Calculated properties

At the r²SCAN+rVV10 level, FeTlAs (No. 129) shows a net magnetic moment of 0.00 μB per formula unit.